Simulation summary

DFT (r2SCAN) predicts that Al2ZrTaN4 (P2/m) has a unit cell volume of 78.69 Å³, a number of atoms in the cell of 8 and a volume per atom of 9.836 Å³.
DFT (PBE) predicts that TiTaMo2 (C2/m) has a unit cell volume of 131.7 Å³, a number of atoms in the cell of 8 and a volume per atom of 16.46 Å³.
DFT (r2SCAN) predicts that Cu5HgV2O12 (Pnn2) has a unit cell volume of 393.6 Å³ and a number of formula units Z of 2.
r²SCAN+rVV10 predicts that Mg7Zn2As2Te6 (P-4m2) has a unit cell volume of 501.5 Å³ and a number of formula units Z of 1.
HSE06+D3 predicts that Bi4As2Se3 (P-3m1) has a unit cell volume (9 atoms) of 250.6 Å³ and a volume per atom of 27.84 Å³.
DFT (r2SCAN) predicts that RuPd3Co2 (P3m1) has a unit cell volume (Z = 1) of 81.41 Å³.
SevenNet-0 (machine-learned potential) predicts that Sr5Bi2OS (P4/mmm) has a unit cell volume of 288.4 Å³ and a number of atoms in the cell of 9.
AM05 gives Cr5B3 (I4/mcm) a unit cell volume of 284.8 Å³, a number of atoms in the cell of 32 and a volume per atom of 8.900 Å³.
vdW-DF3-opt1 predicts that GaInBi2 (R3m) has a unit cell volume (hexagonal axes) of 420.9 Å³ and a number of atoms in the cell of 12.
MACE-MPA-0 (machine-learned potential) predicts that In2PAs (P3m1) has a unit cell volume of 225.1 Å³ and a number of formula units Z of 2.
PW91 gives HfTi2NbN4 (P2/m) a unit cell volume (Z = 1) of 84.20 Å³.
hybrid DFT (HSE06) predicts that Ta2Pd2AlIn (P-4m2) has a unit cell volume of 113.0 Å³ and a number of atoms in the cell of 6.
DFT (r2SCAN) predicts that Sc4Ru3Ga (Im-3m) has a unit cell volume of 269.0 Å³, a number of atoms in the cell of 16 and a volume per atom of 16.81 Å³.
revTPSS predicts that Ir4Sn3Pb5 (P-43m) has a unit cell volume (Z = 1) of 273.8 Å³.
N12 predicts that RbCaH2F (P4/mmm) has a unit cell volume (Z = 1) of 88.29 Å³ and a volume per atom of 17.66 Å³.
MACE-MPA-0 (machine-learned potential) predicts that ZrTiN2 (C2/m) has a unit cell volume of 264.4 Å³ and a number of formula units Z of 6.
PET-MAD-S 1.6 (machine-learned potential) predicts that AlSbP2I2 (P2/m) (remark: doubtful: it relaxed to a cell whose proportions differ from the given one's by over 8%) has a unit cell volume of 164.4 Å³ and a number of formula units Z of 1.
r²SCAN+rVV10 gives Be5Te4S (I-4) a unit cell volume of 411.2 Å³ and a number of atoms in the cell of 20.
hybrid DFT (HSE06) predicts that K2NaAs (P6_3/mmc) has a unit cell volume (Z = 2) of 260.9 Å³.
SevenNet-0 (machine-learned potential) gives SrO4 (strontium superoxide) (C2/c) (remark: doubtful: it relaxed to a cell whose proportions differ from the given one's by over 8%) a unit cell volume (20 atoms) of 264.2 Å³.
DFT (LDA) gives Sc2GaAlO6 (Cm) a unit cell volume of 203.4 Å³, a number of formula units Z of 2 and a volume per atom of 10.17 Å³.
SCAN+rVV10 predicts that Zn2Al (Cmmm) has a unit cell volume of 175.9 Å³ and a number of formula units Z of 4.
MACE-MPA-0 (machine-learned potential) predicts that Mg4Sb2O (I4/mmm) has a unit cell volume (14 atoms) of 271.5 Å³.
PET-OMAD-S (machine-learned potential) predicts that Cs4GaNbBr12 (R-3m) has a unit cell volume (hexagonal axes, 54 atoms) of 1833 Å³.
DFT (PBE) predicts that zero-dimensional perovskite Cs4PbBr6 (R-3c) has a unit cell volume (hexagonal axes, 66 atoms) of 2999 Å³.
r²SCAN+rVV10 predicts that AgCuHgSnS4 (I-4) has a unit cell volume of 361.3 Å³ and a number of atoms in the cell of 16.
SevenNet-l3i5 (machine-learned potential) predicts that hexagonal close-packed lanthanum has a unit cell volume (2 atoms) of 74.63 Å³.
r²SCAN+U gives Cs2NiCoO4 (C2) a unit cell volume (16 atoms) of 286.9 Å³.
hybrid DFT (HSE06) gives NaLi2Sb (Fm-3m) a unit cell volume of 313.0 Å³ and a number of formula units Z of 4.
rSCAN predicts that CdRhPdZn (F-43m) has a unit cell volume of 243.2 Å³ and a number of formula units Z of 4.
DFT (r2SCAN) gives ZrPd2Cu (I4/mmm) a unit cell volume (8 atoms) of 124.1 Å³.
hybrid DFT (HSE06) predicts that CaFe2Al3 (P4/mmm) has a unit cell volume of 100.4 Å³ and a number of formula units Z of 1.